DFT (PBEsol) predicts that AlIrHfSr (F-43m, No. 216) has a unit cell volume of 299.6 Å³ and a number of atoms in the cell of 16.
r2SCAN+rVV10 predicts that SiO2 (C2/m, No. 12) has a volume of the conventional unit cell of 1751 Å³ and a number of formula units Z of 40.
PET-OMATPES (a learned potential that was trained on r2SCAN), at its own relaxed structure and not DFT's predicts that La3Si2 (P4/mbm, No. 127) has a cell volume V of 281.4 Å³ and a number of atoms in the cell of 10.
r2SCAN+rVV10 predicts that PtTe5 (P2/m) has a cell volume V of 174.8 Å³ and a number of atoms in the cell of 6.